Calculated properties

[r2SCAN meta-GGA] Li2TaNbO6 [R3] (remark: signs depend on the cell's orientation): e11 coefficient = -0.05 C/m2, e14 coefficient = 0.06 C/m2, e15 coefficient = 3.52 C/m2, e22 coefficient = 2.42 C/m2, e31 coefficient = 0.29 C/m2, e33 coefficient = 1.80 C/m2
[r²SCAN and PBEsol+U] GaCr3HfSe8 [R3m] (remark: signs depend on the cell's orientation): e15 coefficient = -0.12 C/m2, e22 coefficient = 0.09 C/m2, e31 coefficient = 0.10 C/m2, e33 coefficient = 0.16 C/m2